First-principles data

Compound  Space group  Functional  Result
Ti6Se5O  P-62m  PBEsol  volume of the unit cell 184.9 Å³; number of atoms in the cell 12
Ni3MnCr2(PO4)6  R3  r2SCAN+U  unit cell volume (hexagonal axes) 1234 Å³; number of formula units Z 3
NaCl-type ScSe  -  PBE  cell volume V (Z = 4) 164.6 Å³
C13H16N2O4  P-1  r2SCAN+rVV10  unit cell volume (70 atoms) 608.3 Å³
Mg5BaAs4  P-3m1  r²SCAN  unit-cell volume 239.2 Å³; number of formula units Z 1
FeTa4P  P4/mcc  r²SCAN  cell volume (12 atoms) 187.3 Å³
Pb2AsTaO6  Amm2  PET-OMAD-S (machine-learned potential)  unit cell volume (Z = 2) 291.0 Å³
In2Cu9Ge  P4/mmm  r²SCAN  conventional cell volume (Z = 1) 159.8 Å³
Ti  Fm-3m  PBEsol  cell volume 66.93 Å³; number of atoms in the cell 4; volume per atom 16.73 Å³
ZnLiKTe2  C2/m  PBEsol  conventional cell volume (20 atoms) 575.0 Å³; volume per atom 28.75 Å³
Ga2AgSi2AsP4  C2  r²SCAN  unit cell volume 806.4 Å³; number of formula units Z 4; volume per atom 20.16 Å³
Sn3HfS7Se  Pm  r2SCAN+rVV10  unit cell volume 280.4 Å³; number of formula units Z 1
Bi2AlSe4  R-3m  vdW-DF3-opt1  cell volume (hexagonal axes) 521.9 Å³; number of formula units Z 3
Rb6Cl2IBr3  C2  r²SCAN  cell volume 989.3 Å³; number of atoms in the cell 24
Cd3HgTe4  Fmm2  r²SCAN  cell volume 1131 Å³; number of formula units Z 4; volume per atom 35.33 Å³
Sc2PSb  P6_3/mmc  SCAN  unit cell volume (8 atoms) 175.0 Å³; volume per atom 21.87 Å³
Li2FeP2O8  P-1  r2SCAN+U  unit-cell volume (Z = 1) 143.1 Å³; volume per atom 11.01 Å³
Na(ClO2)F2  Cmcm  r²SCAN  unit cell volume 361.7 Å³; number of formula units Z 4
SnSr2Te3  C2/m  PBEsol  unit cell volume 416.1 Å³; number of formula units Z 2
OsMoVTa  F-43m  r²SCAN  volume of the conventional unit cell (Z = 4) 241.4 Å³
CdLiCsTe2  I-4m2  SOGGA  unit-cell volume 321.0 Å³; number of formula units Z 2
VTa3O10  P1  PBEsol  unit cell volume (14 atoms) 161.2 Å³
Li2AgNaBa4Te4F4  I-42m  HSE06  cell volume 820.8 Å³; number of formula units Z 2; volume per atom 25.65 Å³
Na6NAs  P-6m2  PBE  cell volume 172.5 Å³; number of atoms in the cell 8
TiTlCsF6  P312  vdW-DF3-opt2  cell volume V (Z = 1) 193.6 Å³
Ca3La3As2PS3  Cm  r2SCAN+D3(BJ)  volume of the conventional unit cell 627.4 Å³; number of formula units Z 2
double perovskite WMgBa2O6  -  HSE06  volume of the conventional unit cell (40 atoms) 531.6 Å³
ZnAgCuSc  F-43m  r²SCAN  cell volume (Z = 4) 255.5 Å³; volume per atom 15.97 Å³
CdIn2S4  P-3m1  r²SCAN  unit cell volume (Z = 1) 176.8 Å³
AlIn2P2Sb  P3m1  r²SCAN  cell volume (Z = 1) 161.3 Å³
Sn5Ti3S12  Pm  r2SCAN+rVV10  unit cell volume 441.4 Å³; number of formula units Z 1; volume per atom 22.07 Å³
ZnMg2O3  I4/mmm  TM  unit cell volume 114.0 Å³; number of atoms in the cell 12